Simulation summary

Crystal & Symmetry & System & Method & Energy relative to the Cm ordering with 100% unlike pairs [meV per atom] \\
\hline
CsIBr & C2/m, No. 12 & C2/m ordered phase, 50% dissimilar pairs & r²SCAN & -50.49 \\